* ZnScInTe3 (space group P21/m): r²SCAN+rVV10 electric field gradient V_zz at Zn -2.04 ×10²¹ V/m², (V_xx − V_yy)/V_zz at the Zn site 0.37, magnitude of the Zn quadrupole coupling constant 6.02 MHz, highest-frequency Zn NQR line 1.76 MHz, electric field gradient V_zz at Sc 0.91 ×10²¹ V/m², (V_xx − V_yy)/V_zz at the Sc site 0.57
* ordered NaBa0.5Ca0.5Br3 (space group R3): r²SCAN+rVV10 electric field gradient V_zz at Ba 4.37 ×10²¹ V/m², (V_xx − V_yy)/V_zz at the Ba site 0.00, magnitude of the Ba quadrupole coupling constant 24.9 MHz, highest-frequency Ba NQR line 12.5 MHz, electric field gradient V_zz at Ca 0.137 ×10²¹ V/m², (V_xx − V_yy)/V_zz at the Ca site 0.00